{"compound": "calcium yttrium silver germanide CaYAgGe", "space_group": "#216", "method": "r2SCAN meta-GGA", "volume [Å³/atom]": 23.4}